Computed values

We ran r²SCAN on Ta2NbW5 (I4/mmm) and found that its energy above hull (E_hull) is 14 meV per atom, its cohesive energy is 7.86 eV atom⁻¹, its density of states at the Fermi energy is 0.41 per eV per atom, its bare Sommerfeld coefficient is 7.68 mJ/(mol K²), its density ρ is 17.25 g/cm3 and its ΔE_f with SOC is -0.086 eV atom⁻¹. When orthorhombic CuPtPS2 (Cmc21) is calculated with r²SCAN, the C_V at 50 K is 22.0 J/(mol K), the C_V at 100 K is 54.5 J/(mol K), the C_V at 200 K is 93.5 J/(mol K), the C_V at 298 K is 108.5 J/(mol K), the C_V at 600 K is 120.0 J/(mol K) and the C_V at 1000 K is 123.0 J/(mol K). When tetragonal La2Ni3InSi4 (P-4m2) is calculated with r²SCAN, the energy above hull (E_hull) is 57 meV per atom, the cohesive energy is 4.98 eV atom⁻¹, the density of states at the Fermi energy is 0.36 per eV per atom, the bare Sommerfeld coefficient is 8.6 mJ/(mol K²) and the density ρ is 6.51 g/cm3. When monoclinic Au5Bi2 (C2/m) is calculated with r²SCAN, the energy above hull (E_hull) is 59 meV per atom, the cohesive energy is 3.04 eV atom⁻¹, the density of states at the Fermi energy is 0.33 per eV per atom, the bare Sommerfeld coefficient is 5.46 mJ/(mol K²), the density ρ is 15.35 g/cm3 and the ΔE_f with SOC is 0.099 eV atom⁻¹. We ran r²SCAN on rhombohedral La2Co15Al2 (R-3m) and found that its energy above hull (E_hull) is 74 meV per atom, its cohesive energy is 4.58 eV atom⁻¹, its density of states at the Fermi energy is 0.66 per eV per atom, its bare Sommerfeld coefficient is 29.6 mJ/(mol K²) and its density ρ is 7.93 g/cm3. When HfPt12In3 (P4/mmm) is calculated with r²SCAN, the energy above hull (E_hull) is 0.0 meV per atom, the cohesive energy is 5.74 eV atom⁻¹, the density of states at the Fermi energy is 0.66 per eV per atom, the bare Sommerfeld coefficient is 24.6 mJ/(mol K²), the density ρ is 18.41 g/cm3 and the ΔE_f with SOC is -0.604 eV atom⁻¹. When TaRhPd (Cmcm) is calculated with r²SCAN, the energy above hull (E_hull) is 9 meV per atom, the cohesive energy is 6.37 eV atom⁻¹, the density of states at the Fermi energy is 0.27 per eV per atom, the bare Sommerfeld coefficient is 1.95 mJ/(mol K²), the density ρ is 14.04 g/cm3 and the ΔE_f with SOC is -0.538 eV atom⁻¹. When Fe2AlB2 MAB phase (under +3.6% shear between [100] and [001]) is calculated with PBEsol+DMFT, the electronic specific heat coefficient is 25.775 mJ/(mol K²). When tetragonal Ta2NiRu (I4/mmm) is calculated with r²SCAN, the energy above hull (E_hull) is 112 meV per atom, the cohesive energy is 6.96 eV atom⁻¹, the density of states at the Fermi energy is 0.63 per eV per atom, the bare Sommerfeld coefficient is 5.92 mJ/(mol K²), the density ρ is 14.53 g/cm3 and the ΔE_f with SOC is -0.255 eV atom⁻¹. We ran PBEsol+DMFT on Co5Au (Cmmm) and found that its electronic specific heat coefficient is 181.02 mJ/(mol K²). We ran PBEsol+DMFT on tetragonal TiAgAuGa (P4/nmm) and found that its electronic specific heat coefficient is 13.348 mJ/(mol K²). When cubic MnPd2Cu (Fm-3m) is calculated with r²SCAN, the energy above hull (E_hull) is 14 meV per atom, the cohesive energy is 4.18 eV atom⁻¹, the density of states at the Fermi energy is 0.20 per eV per atom, the bare Sommerfeld coefficient is 1.88 mJ/(mol K²) and the density ρ is 9.79 g/cm3. We ran r²SCAN on orthorhombic V6FePt (Amm2) and found that its energy above hull (E_hull) is 81 meV per atom, its cohesive energy is 5.03 eV atom⁻¹, its density of states at the Fermi energy is 0.72 per eV per atom, its bare Sommerfeld coefficient is 13.68 mJ/(mol K²), its density ρ is 8.70 g/cm3 and its ΔE_f with SOC is -0.233 eV atom⁻¹. We ran r²SCAN+DMFT at 600 K with a fixed double counting on C15 NbCo2 (Fd-3m) and found that its magnetic-ion share of the DMFT DOS at the gap edge where that share is smaller (0 if gapless or if a wide band sets the gap) is 0.00 % and its electronic heat capacity coefficient by DMFT is 12.9 mJ/(mol K²). As measured, it has a Sommerfeld coefficient of 18.9 mJ/(mol K²) (MgCu2 type). We ran r²SCAN on orthorhombic Y2PdGe3 (Pmm2) and found that its energy above hull (E_hull) is 37 meV per atom, its cohesive energy is 4.85 eV atom⁻¹, its density of states at the Fermi energy is 0.35 per eV per atom, its bare Sommerfeld coefficient is 4.92 mJ/(mol K²) and its density ρ is 6.70 g/cm3. When rhombohedral ScIr2Ga4 (R-3m) is calculated with r²SCAN, the energy above hull (E_hull) is 5 meV per atom, the cohesive energy is 4.91 eV atom⁻¹, the density of states at the Fermi energy is 0.42 per eV per atom, the bare Sommerfeld coefficient is 7.00 mJ/(mol K²), the density ρ is 10.49 g/cm3 and the ΔE_f with SOC is -0.674 eV atom⁻¹.